Simulation summary

crystal	space group	functional	remark	result
tetragonal Al<sub>2</sub>MnTa	P4/mmm	HSE06 hybrid DFT	doubtful: it relaxed to a cell whose proportions differ from the given one's by over 8%	unit-cell volume 63.33 Å³; number of atoms in the cell 4
trigonal NbSe<sub>3</sub>TeW	P3m1	BEEF-vdW	-	volume of the conventional unit cell (6 atoms) 144.2 Å³
monoclinic BCl<sub>3</sub>IK	Cm	r2SCAN+rVV10	-	cell volume V 346.6 Å³; number of formula units Z 2
tetragonal LiNiO<sub>4</sub>V	P4<sub>1</sub>22	r2SCAN meta-GGA	-	unit cell volume 272.7 Å³; number of atoms in the cell 28; volume per atom 9.740 Å³
Ti6Ga2N	Fm-3m	r2SCAN meta-GGA	-	unit-cell volume (36 atoms) 533.2 Å³
Fe6Co	C2/m	r2SCAN meta-GGA	-	volume of the conventional unit cell (Z = 2) 162.3 Å³; volume per atom 11.59 Å³
rock-salt SeSr	-	PET-OMAD-S (machine-learned potential)	-	unit-cell volume (Z = 4) 238.0 Å³; volume per atom 29.75 Å³
PdAu3	Imm2	r2SCAN meta-GGA	-	volume of the conventional unit cell (16 atoms) 269.5 Å³; volume per atom 16.84 Å³
RbCuS4	C2/c	r2SCAN meta-GGA	-	volume of the unit cell (24 atoms) 605.0 Å³
orthorhombic BLa<sub>2</sub>N<sub>3</sub>	Cmcm	r2SCAN meta-GGA	-	unit cell volume (Z = 4) 343.7 Å³
monoclinic Cu<sub>5</sub>O<sub>4</sub>Y	P2/c	r2SCAN+rVV10	-	volume of the unit cell (80 atoms) 1070 Å³
tetragonal Al<sub>2</sub>Se<sub>6</sub>Sr<sub>3</sub>	I4/mmm	MACE-MPA-0 (machine-learned potential)	-	unit-cell volume 600.8 Å³; number of atoms in the cell 22; volume per atom 27.31 Å³
tetragonal CsF<sub>4</sub>Tl	I4/mcm	r2SCAN meta-GGA	-	unit cell volume (24 atoms) 478.8 Å³; volume per atom 19.95 Å³
cubic MnS	Fm-3m	r2SCAN meta-GGA	doubtful	unit cell volume (8 atoms) 142.3 Å³
ilmenite-type NaNbO<sub>3</sub>	-	SevenNet-0 (machine-learned potential)	-	unit cell volume (hexagonal axes) 405.1 Å³; number of atoms in the cell 30
cubic BaNbO<sub>3</sub>	-	r2SCAN meta-GGA	-	conventional cell volume 68.95 Å³; number of atoms in the cell 5; volume per atom 13.79 Å³